Calculated properties

BaAu₄Al₈Si (space group P4mm, tetragonal) by r2SCAN meta-GGA -> first-neighbor distance r(Au–Al) 2.58 Å, first-neighbor distance r(Al–Si) 2.65 Å, first-neighbor distance r(Ba–Si) 3.30 Å
ScIn2S4 (space group Imma) by r2SCAN meta-GGA -> first-neighbor distance r(In–S) 2.54 Å, first-neighbor distance r(Sc–S) 2.60 Å
C₈H₄ClNO₂Te (space group P2₁/c, monoclinic) by r2SCAN+rVV10 -> first-neighbor distance r(Te–Cl) 2.52 Å
Ta₆WMo (space group I4/mmm, tetragonal) by r2SCAN meta-GGA -> first-neighbor distance r(Ta–Mo) 2.79 Å, first-neighbor distance r(Ta–W) 2.79 Å, closest Ta–Ta contact distance 2.86 Å
Sc₂Co₂Al (space group Cmmm, orthorhombic) by r2SCAN meta-GGA -> closest Co–Co contact distance 2.32 Å, first-neighbor distance r(Sc–Co) 2.63 Å, first-neighbor distance r(Co–Al) 2.65 Å
CsK₂PuCl₅ (space group Immm, orthorhombic) by r2SCAN+rVV10 -> first-neighbor distance r(Pu–Cl) 2.70 Å, first-neighbor distance r(K–Cl) 3.04 Å, first-neighbor distance r(Cs–Cl) 3.78 Å
MnIrZn₄ (space group Cmcm, orthorhombic) by r2SCAN meta-GGA -> closest Zn–Zn contact distance 2.43 Å, first-neighbor distance r(Mn–Ir) 2.68 Å
Co₅Ni₂ (space group C2/m, monoclinic) by r2SCAN meta-GGA -> closest Ni–Ni contact distance 2.43 Å, closest Co–Co contact distance 2.45 Å
Ho₇Co₄InGe₁₂ (space group P4/m, tetragonal) by r2SCAN meta-GGA -> first-neighbor distance r(Co–Ge) 2.30 Å, first-neighbor distance r(Ho–Ge) 2.91 Å, first-neighbor distance r(In–Ge) 2.96 Å
Ca₂RuSnN (space group P4/mmm, tetragonal) by r2SCAN meta-GGA -> first-neighbor distance r(Ru–N) 1.92 Å, first-neighbor distance r(Ca–N) 2.53 Å, first-neighbor distance r(Ca–Sn) 3.18 Å
C₁₀H₁₂AgN₅O₃ (space group C2/c, monoclinic) by r2SCAN+rVV10 -> first-neighbor distance r(N–H) 1.01 Å, first-neighbor distance r(C–H) 1.08 Å, first-neighbor distance r(O–N) 1.25 Å, first-neighbor distance r(C–N) 1.35 Å, first-neighbor distance r(Ag–N) 2.12 Å
ZrGeAs (space group P4/nmm) by r2SCAN meta-GGA -> closest Ge–Ge contact distance 2.61 Å, first-neighbor distance r(Zr–As) 2.77 Å